{"formula": "Cd2GeS4 (001)", "sg": "No. 82", "xc": "DFT-r2SCAN", "surface formation energy [J m-2]": 0.5}
{"formula": "Ti6In2N", "sg": "P-3m1", "case": "(10-10) surface, 20.4 Å film", "xc": "DFT-PBEsol", "surface formation energy [J m-2]": 1.8}
{"formula": "AgScSe4Sn (121)", "sg": "No. 74", "xc": "DFT-r2SCAN", "surface formation energy [J m-2]": 0.4}
{"formula": "O9Sr8 (11-26)", "sg": "No. 166", "xc": "DFT-r2SCAN", "surface formation energy [J m-2]": 0.8}
{"formula": "In2BiTe", "sg": "R-3m", "case": "(10-14) surface", "xc": "r2SCAN+rVV10", "surface formation energy [J m-2]": 0.4}
{"formula": "B2Gd (10-11)", "sg": "No. 191", "case": "B-terminated, with Gd beneath", "xc": "DFT-r2SCAN", "surface formation energy [J m-2]": 1.6}
{"formula": "In2Pt3Sb (010)", "sg": "No. 63", "case": "film thickness 3.5 Å", "xc": "DFT-HSE06", "remark": "doubtful: it includes the strain energy of another functional's geometry", "surface formation energy [J m-2]": 0.8}
{"formula": "Ti2Si2O7", "sg": "C2/m", "case": "(110) surface, ending in 2 O over Ti", "xc": "r2SCAN+U", "surface formation energy [J m-2]": 0.8}
{"formula": "CuSi4Zr4 (001)", "sg": "No. 12", "case": "ZrSi-terminated, with ZrSi and Cu beneath", "xc": "DFT-r2SCAN", "surface formation energy [J m-2]": 1.9}
{"formula": "CuO4W (001)", "sg": "No. 2", "case": "terminated by a half layer of O, with WO2 beneath", "xc": "DFT-r2SCAN", "surface formation energy [J m-2]": 0.6}
{"formula": "Nb7Zr (310)", "sg": "No. 123", "xc": "DFT-r2SCAN", "surface formation energy [J m-2]": 2.2}
{"formula": "AlMg2Zn2 (100)", "sg": "No. 127", "case": "film thickness 6.6 Å", "xc": "N12", "surface formation energy [J m-2]": 1.2}